According to DFT-HSE06, MoP2O7 [Pa-3] has an optical dielectric constant of 3.13, an index of refraction of 1.77, a linear birefringence of 0.000, a below-gap reflectance of 0.077 and an electronic polarisability of 14.1 Å³ per formula unit.

According to DFT-r2SCAN, pyrochlore Cd2Nb2O7 (remark: has imaginary modes) has an optical dielectric constant of 5.84, an index of refraction of 2.42, a linear birefringence of 0.000, a below-gap reflectance of 0.172, an electronic polarisability of 20.6 Å³ per formula unit and a highest polar LO phonon frequency of 750 1/cm.

At the DFT-r2SCAN level, AgBiOS [P4/nmm] (remark: has imaginary modes) shows an optical dielectric constant of 9.61, an index of refraction of 3.10, a linear birefringence of 0.156, a below-gap reflectance of 0.262, an electronic polarisability of 12.6 Å³ per formula unit and a highest polar LO phonon frequency of 504 1/cm.

At the DFT-HSE06 level, SrBi2O4 [I41] shows an optical dielectric constant of 4.33, an index of refraction of 2.08, a linear birefringence of 0.004, a below-gap reflectance of 0.123 and an electronic polarisability of 16.5 Å³ per formula unit.

Experiment gives Mn3O4 (I41/amd) a refractive index of 2.46. Experiment gives Mn3O4 (hausmannite, I41/amd) a size of the birefringence of 0.31 (at 589 nm, uniaxial negative). According to r²SCAN+U and HSE06, Mn3O4 [I41/a] has an optical dielectric constant of 4.89, an ε_ionic of 6.42, an index of refraction of 2.21, a linear birefringence of 0.139, a below-gap reflectance of 0.142 and an electronic polarisability of 10.6 Å³ per formula unit.

At the r²SCAN and r²SCAN+rVV10 level, CsHoZnSe3 [Cmcm] shows an optical dielectric constant of 5.07, an ε_ionic of 5.34, an index of refraction of 2.25, a linear birefringence of 0.306, a below-gap reflectance of 0.148 and an electronic polarisability of 24.1 Å³ per formula unit.

At the r²SCAN and r²SCAN+rVV10 level, AuTeI [P21/c] shows an optical dielectric constant of 11.6, an ε_ionic of 3.71, an index of refraction of 3.41, a linear birefringence of 1.212, a below-gap reflectance of 0.298 and an electronic polarisability of 18.3 Å³ per formula unit.

At the DFT-HSE06 level, Ba2LaSbO6 [Fm-3m] shows an optical dielectric constant of 3.82, an index of refraction of 1.96, a linear birefringence of 0.000, a below-gap reflectance of 0.105 and an electronic polarisability of 18.8 Å³ per formula unit.

According to r²SCAN and HSE06, La2GeRuO8 [C2] (remark: has imaginary modes) has an optical dielectric constant of 4.70, an index of refraction of 2.17, a linear birefringence of 0.137, a below-gap reflectance of 0.136, an electronic polarisability of 21.2 Å³ per formula unit and a highest polar LO phonon frequency of 810 1/cm.

At the DFT-HSE06 level, Mg3Ta2O8 [Cmce] shows an optical dielectric constant of 3.19, an index of refraction of 1.79, a linear birefringence of 0.010, a below-gap reflectance of 0.080 and an electronic polarisability of 15.7 Å³ per formula unit.

According to DFT-r2SCAN, BaZr4(AsO4)6 [R-3] has an optical dielectric constant of 3.08, an ε_ionic of 9.24, an index of refraction of 1.75, a linear birefringence of 0.024, a below-gap reflectance of 0.075 and an electronic polarisability of 55.6 Å³ per formula unit.

At the DFT-HSE06 level, In3SbSe6 [P21/m] shows an optical dielectric constant of 11.8, an index of refraction of 3.44, a linear birefringence of 0.526, a below-gap reflectance of 0.302 and an electronic polarisability of 48.2 Å³ per formula unit.

At the r²SCAN and r²SCAN+rVV10 level, CsSmCdTe3 [Cmcm] shows an optical dielectric constant of 6.14, an ε_ionic of 5.85, an index of refraction of 2.48, a linear birefringence of 0.412, a below-gap reflectance of 0.181 and an electronic polarisability of 34.1 Å³ per formula unit.

According to HSE06, on the structure from r²SCAN+U, spinel ZnFe2O4 [Fd-3m] has an optical dielectric constant of 4.75.

At the DFT-HSE06 level, Ca4Mn2O7 [Cmce] shows an optical dielectric constant of 4.06, an index of refraction of 2.02, a linear birefringence of 0.058, a below-gap reflectance of 0.113 and an electronic polarisability of 19.5 Å³ per formula unit.

According to DFT-r2SCAN, AgAsF6 [P-31c] has an optical dielectric constant of 2.22, an ε_ionic of 2.60, an index of refraction of 1.49, a linear birefringence of 0.022, a below-gap reflectance of 0.039 and an electronic polarisability of 7.76 Å³ per formula unit.

At the DFT-HSE06 level, BaLuFe4O7 [P21] shows an optical dielectric constant of 4.45, an index of refraction of 2.11, a linear birefringence of 0.053, a below-gap reflectance of 0.127 and an electronic polarisability of 22.7 Å³ per formula unit.

According to DFT-r2SCAN, Mg3ZnO4 [Cmmm] has an optical dielectric constant of 3.35, an ε_ionic of 8.98, an index of refraction of 1.83, a linear birefringence of 0.006, a below-gap reflectance of 0.086 and an electronic polarisability of 7.89 Å³ per formula unit.

In experiments on BaF2 (Pnma), the refractive index is 1.518 (PbCl2 type, at 589 nm). In experiments on BaF2 (Fm-3m), the electronic permittivity is 2.15. At the DFT-r2SCAN level, orthorhombic BaF2 [Pnma] shows an optical dielectric constant of 2.46, an ε_ionic of 8.19, an index of refraction of 1.57, a linear birefringence of 0.004, a below-gap reflectance of 0.049 and an electronic polarisability of 4.18 Å³ per formula unit.

According to r²SCAN and r²SCAN+rVV10, K3BS3 [P21/c] has an optical dielectric constant of 3.27, an ε_ionic of 4.15, an index of refraction of 1.81, a linear birefringence of 0.095, a below-gap reflectance of 0.083 and an electronic polarisability of 18.2 Å³ per formula unit.

At the DFT-r2SCAN level, La3YV4O16 [C222] shows an optical dielectric constant of 3.93, an ε_ionic of 8.12, an index of refraction of 1.98, a linear birefringence of 0.203, a below-gap reflectance of 0.109 and an electronic polarisability of 41.7 Å³ per formula unit.

When CdSe (P63mc) is measured, the electronic permittivity is 6.2, the refractive index is 2.54 (hexagonal, 6mm, at 1150 nm, uniaxial) and the size of the birefringence is 0.0195 (single crystal, at 2600 nm). According to DFT-HSE06, wurtzite CdSe has an optical dielectric constant of 5.96, an index of refraction of 2.44, a linear birefringence of 0.019, a below-gap reflectance of 0.175 and an electronic polarisability of 8.46 Å³ per formula unit.

According to r²SCAN and HSE06, Rb2Co3S4 [Ibam] has an optical dielectric constant of 4.88, an ε_ionic of 3.68, an index of refraction of 2.21, a linear birefringence of 0.352, a below-gap reflectance of 0.142 and an electronic polarisability of 27.6 Å³ per formula unit.

According to r²SCAN and HSE06, CaCuF5 [C2/c] has an optical dielectric constant of 2.64, an ε_ionic of 3.73, an index of refraction of 1.63, a linear birefringence of 0.064, a below-gap reflectance of 0.057 and an electronic polarisability of 8.13 Å³ per formula unit.

At the DFT-HSE06 level, Mn(PF6)2 [P-1] shows an optical dielectric constant of 1.98, an index of refraction of 1.41, a linear birefringence of 0.010, a below-gap reflectance of 0.028 and an electronic polarisability of 10.0 Å³ per formula unit.

At the DFT-HSE06 level, SrFeRhO6 [P312] shows an optical dielectric constant of 7.44, an index of refraction of 2.73, a linear birefringence of 1.147, a below-gap reflectance of 0.215 and an electronic polarisability of 19.2 Å³ per formula unit.

At the DFT-HSE06 level, FeTh2Se5 [C2/c] shows an optical dielectric constant of 8.99, an index of refraction of 3.00, a linear birefringence of 0.107, a below-gap reflectance of 0.250 and an electronic polarisability of 34.3 Å³ per formula unit.

According to DFT-r2SCAN, Al2Mo3O12 [Pbcn] has an optical dielectric constant of 3.04, an ε_ionic of 3.55, an index of refraction of 1.74, a linear birefringence of 0.021, a below-gap reflectance of 0.073 and an electronic polarisability of 25.0 Å³ per formula unit.

At the DFT-HSE06 level, K2P3 [Fddd] shows an optical dielectric constant of 4.57, an index of refraction of 2.14, a linear birefringence of 0.375, a below-gap reflectance of 0.131 and an electronic polarisability of 18.2 Å³ per formula unit.

According to DFT-HSE06, FeTaMoO6 [P42nm] has an optical dielectric constant of 5.93, an index of refraction of 2.43, a linear birefringence of 0.019, a below-gap reflectance of 0.174 and an electronic polarisability of 15.2 Å³ per formula unit.

At the DFT-HSE06 level, BaCuTeO6 [P312] shows an optical dielectric constant of 5.72, an index of refraction of 2.39, a linear birefringence of 0.728, a below-gap reflectance of 0.168 and an electronic polarisability of 19.3 Å³ per formula unit.

At the DFT-HSE06 level, Ni2VO3(PO4) [Cm] shows an optical dielectric constant of 3.98, an index of refraction of 2.00, a linear birefringence of 0.049, a below-gap reflectance of 0.110 and an electronic polarisability of 14.5 Å³ per formula unit.